PBEsol run on LaMnRuP2 (I-4m2) finished: energy of formation = -1.03 eV per atom
TASK run on MgGa2GeN4 (I-4) finished: theoretical excess of the least direct gap over the band gap in TASK = 0.00 eV
r2SCAN+rVV10 run on AgInBi2 (P4/mmm) finished: absorption of a small sphere in water (400 to 700 nm) = 8.7 μm²/μm³, absorption of a small sphere in water (700 to 1350 nm) = 3.8 μm²/μm³
r2SCAN run on Ti6MnCo5 (Immm) finished: volume = 13.2 Å³ per atom
r2SCAN run on TiMn6Sn6 (P6/mmm) finished: quadrupole coupling size (Mn) = 31.6 MHz, highest NQR line (Mn) = 9.26 MHz
HSE06 run on BiInTe2 (R3m), Pb dopant on a Bi site (Pb_Bi) (remark: The perfect crystal gains by a distortion that a defect or a carrier set off in another calculation, so it is probably unstable at 0 K, and these numbers are for the undistorted form) finished: transition level above valence band (0/-1) = 0.00 eV, transition level below conduction band (0/-1) = 0.15 eV
r2SCAN run on Mn2NiAl (I-4m2) finished: states at the Fermi level per eV per atom of its element (Mn 3d) = 0.35, states at the Fermi level per eV per atom of its element (Ni 3d) = 0.40, states at the Fermi level per eV per atom of its element (Al 3p) = 0.18
r2SCAN run on Y2Cu4GaAl3 (P-4m2) finished: elastic constant (C11) = 167 GPa, elastic constant (C12) = 52.4 GPa, elastic constant (C13) = 82.6 GPa, elastic constant (C33) = 145 GPa, elastic constant (C44) = 40.1 GPa, elastic constant (C66) = 43.8 GPa
r2SCAN+rVV10 run on NbO(100) covered by body-centered cubic W(100) finished: work of separation = 4.91 J/m², shortest distance across = 2.24 Å, contact potential = 1.41 eV
r2SCAN run on Ta5Cr4Mn (P4/mmm) finished: absorption of a small sphere in water (400 to 700 nm) = 8.8 μm²/μm³, absorption of a small sphere in water (700 to 1350 nm) = 5.4 μm²/μm³
r2SCAN run on LaMn4S8 (R-3m) finished: resistivity times mean free path along worst axis = 87.1 ×10⁻¹⁶ Ω m², spin polarisation of current = 82 %
r2SCAN+rVV10 run on (101)-oriented Y3NiGe2 surface (Pnma) finished: work function = 3.11 eV
PBEsol run on Zr2PdNiCu2In2 (P-4m2) finished: lowest optical phonon at the zone centre (negative if imaginary) = 51.71 cm⁻¹, resistivity from phonons at 300 K (in the basal plane) = 29.62 μΩ cm, resistivity from phonons at 300 K (along c) = 32.80 μΩ cm, electron-phonon coupling constant λ = 0.295, electrons' mean free path at 300 K = 6.593 nm
SevenNet-0 (machine-learned potential) run on potassium sodium niobate (Pm), -1.5% biaxial strain in the (001) plane (remark: doubtful) finished: energy relative to the unstrained cell = 2.729 meV/atom, mean in-plane stress, positive in tension = -2.027 GPa
r2SCAN run on LiEu2(CN2)I3 (Fd-3m) finished: bulk modulus = 38 GPa
r2SCAN run on cubic inverse perovskite Ca3GeO, Te dopant on a Ge site (Te_Ge), 1 in 8 finished: lattice constant a = 4.713 Å, mean distance from the doped site to its 12 nearest neighbours = 3.445 Å, change in volume per atom = 0.509 %